lizardite (Mg3Si2O5(OH)4) in P31m
functional: r²SCAN+rVV10
mean Bader basin volume V_Bader of Mg: 4.5 Å³
mean Bader basin volume V_Bader of H: 2.7 Å³
mean Bader basin volume V_Bader of Si: 2.8 Å³
mean Bader basin volume V_Bader of O: 16.0 Å³

zirconium hafnium nitride (Zr2HfN3) in Immm
functional: MACE-MPA-0 (machine-learned potential)
cell volume per atom: 12 Å³/atom

Ni2CoIr3S8 in R-3m
functional: r2SCAN
cell volume per atom: 16 Å³/atom

zirconium tin sulfide (ZrSnS2) in P6_3/mmc
functional: r2SCAN
average QTAIM charge of Zr: 1.89 e
average QTAIM charge of Sn: 0.45 e
average QTAIM charge of S: -1.17 e

magnesium mercury telluride (MgHg6Te7) in R3m, -0.8% uniaxial strain along [0001]
functional: r2SCAN
minimum optical phonon frequency ω_min at the Γ point (imaginary modes negative): 12.97 cm^-1

PdGeS3 in Cmc2_1
functional: r²SCAN+rVV10 shifted to the HSE06 gap
refractive index na at 589 nm: 3.68
index of refraction along b at a wavelength of 589 nm: 3.00
refractive index at 589 nm for light polarized along c: 3.71

Sb2S3 in R-3c
functional: mBJ
median optical transition energy: 4.132 eV

Cd4ZnS3Se2 in R3m
functional: TM
calculated energy band gap: 0.9 eV

Ti3SnO8 in Cmmm
functional: r²SCAN+U+rVV10
magnetic moment: 0.0 μB/atom

RuO4 in C2/c
functional: GW (G0W0 from PBEsol)
calculated energy band gap: 4.8 eV

La3Ni4 intermetallic in Cmcm
functional: r2SCAN
interband part of Im ε(ω) at a photon energy of 0.5 eV: 66
interband part of Im ε(ω) at a photon energy of 0.75 eV: 50
interband part of Im ε(ω) at a photon energy of 1 eV: 39
interband part of Im ε(ω) at a photon energy of 1.25 eV: 28
interband part of Im ε(ω) at a photon energy of 1.5 eV: 27
interband part of Im ε(ω) at a photon energy of 2 eV: 24

Rb2InBiI6 in R3, at 2 GPa
functional: PBEsol
cell volume per atom: 40 Å³/atom

Ba6IrPd2Au intermetallic in R3
functional: r2SCAN
total spin magnetic moment with spin-orbit coupling: 0.53 μB per formula unit

CsCmSe2 in R-3m
functional: r²SCAN+rVV10
magnitude of the Cm spin magnetic moment with spin-orbit coupling: 6.60 Bohr magnetons

Pb2NbO2(SeO3)2Br in P21
functional: r2SCAN
mean Bader basin volume V_Bader of Pb: 23.1 Å³
mean Bader basin volume V_Bader of Nb: 9.4 Å³
mean Bader basin volume V_Bader of Se: 15.1 Å³
mean Bader basin volume V_Bader of Br: 34.4 Å³
mean Bader basin volume V_Bader of O: 14.8 Å³

vanadium oxide (V2O5) in P2_1/c, 2D sheet, 1 layer
functional: N12
surface electron affinity (EA): 6.5 eV
experiment: V2O5 (Pmmn): surface electron affinity 6.46 eV

Ta2Nb5Al intermetallic in I4/mmm
functional: r2SCAN
ρλ product along the least favorable axis: 11.8 ×10⁻¹⁶ Ω m²

Ga4Sb3As in P-43m
functional: r²SCAN+rVV10
cell volume per atom: 27 Å³/atom

alpha-Ge3N4, C_N, site 2a at 0 0 0.3, in equilibrium with the phases into which the crystal would decompose
functional: r²SCAN with HSE06 band edges
formation energy with the Fermi level at midgap: 2.17 eV

Ba3RhPt6B2 in R-3m
functional: r2SCAN
cell volume per atom: 18 Å³/atom

TiCoIrPt intermetallic in Pmmm
functional: r²SCAN + spin-orbit coupling
Co orbital moment for magnetization along the a axis: 0.066 Bohr magnetons

AlPS4 in P-42c
functional: r²SCAN+rVV10 and r²SCAN
stiffness matrix element C11: 74.2 GPa
stiffness matrix element C12: 1.7 GPa
stiffness matrix element C13: 11.3 GPa
stiffness matrix element C33: 16.8 GPa
stiffness matrix element C44: 11.4 GPa
stiffness matrix element C66: 2.9 GPa

lithium uranium oxide (Li7UO6) in R3
functional: r²SCAN+U
separation of the two highest valence bands in the VBM spin channel: 1.41 eV
magnitude of the VBM offset between spin channels: 1.37 eV

B-Ta2O5, Ir_Ta
functional: r²SCAN with HSE06 band edges
(+1/0) charge transition level above the VBM: 1.83 eV
(+1/0) charge transition level below the CBM: 2.86 eV
(0/-1) charge transition level above the VBM: 2.33 eV
(0/-1) charge transition level below the CBM: 2.37 eV